Calculated properties

Compound, Space group, System, Theory, Electronic heat capacity coefficient γ [mJ/(mol K²)]
TiAuZnGa, "Pmmm, no. 47", -, PBEsol+DMFT, 5.836
MnAl, "Pm-3m, no. 221", +0.75% uniaxial deformation along [111], PBEsol+DMFT, 44.06